Simulation summary

rhombohedral B3 In1 P3 Sb1 (space group R3m, #160) / r²SCAN / lowest optical-branch frequency at the BZ center (negative for an imaginary mode): 57.51 cm-1
α-sodium hydroxide, CB electrons / r2SCAN + spin-orbit coupling / Seebeck coefficient (1e+18 cm⁻³ doping, 900 K): -550 μV/K / Seebeck coefficient (1e+19 cm⁻³ doping, 900 K): -353 μV/K / Seebeck coefficient (1e+20 cm⁻³ doping, 900 K): -169 μV/K
LuNpO3 (space group Pnma) / r2SCAN+U / ΔE_hull: 13 meV per atom / mass density: 10.68 g/cc
monoclinic In₃Ga₂ intermetallic (space group C2/c, #15) / r²SCAN / formation enthalpy: 0.05 eV atom⁻¹
monoclinic lanthanum yttrium oxide (LaY₇O₁₂) (space group C2/c, #15), (211̄)-oriented surface / r²SCAN / surface energy per unit area: 1.00 J/m^2
tetragonal Rh₂CuAl₃ intermetallic (space group P4/mmm, #123) / r²SCAN / unscreened intraband plasma energy: 4.90 eV / lowest bare plasma energy over all polarisations: 4.74 eV / lowest plasmon energy ħω_pl: 19.64 eV / plasmonic figure of merit −ε′/ε″ at 633 nm: 0.62 / total solar absorptance of an opaque surface: 39 % / light transmittance τ_v of a 10 nm layer: 31 %
Mg2CdO3 (space group P-3m1), +1.6% biaxial strain in the (10-10) plane, other dimensions held / GLLB-SC / calculated VBM–CBM gap: 3.86 eV
Ca3Ni2O6 (space group I4/mmm) / HSE / size of the largest magnetic moment inside any nickel atomic sphere: 0.83 μB / size of the largest magnetic moment inside any oxygen atomic sphere: 0.17 μB
orthorhombic magnesium cobalt fluoride (MgCoF₅) (space group Immm, #71) / r2SCAN+U / Co NQCC (absolute value): 231 MHz / highest-frequency Co NQR line: 49.4 MHz
monoclinic rubidium mercury vanadium bromide (RbHgV₂Br₈) (space group C2/m, #12) / HSE / size of the largest magnetic moment inside any vanadium atomic sphere: 1.72 μB / size of the largest magnetic moment inside any mercury atomic sphere: 0.41 μB
tetragonal Li₂Pt₂Zn₃Al intermetallic (space group P4̄m2, #115) / r²SCAN / plasma energy: 7.32 eV / root mean square (RMS) electron velocity on the Fermi surface: 10.1 ×10⁵ m/s / λ × ρ_0: 9.68 ×10⁻¹⁶ Ω m² / minimum plasma frequency: 7.21 eV / ω_p,max: 7.37 eV / resistivity scaling figure of merit ρλ for the best axis: 9.34 ×10⁻¹⁶ Ω m²
triclinic C₁₄H₁₁BrN₂O₄ (space group P1̄, #2) / r2SCAN+rVV10 / m*_DOS (electrons): 7.1 m0 / effective DOS N_c (T = 300 K): 4.8e+20 cm^-3 / ΔE to next CB: 0.08 eV / hole effective mass: 7.6 m0 / DOS effective mass m*_DOS (holes): 8.2 m0 / VB effective density of states at room temperature: 5.9e+20 cm^-3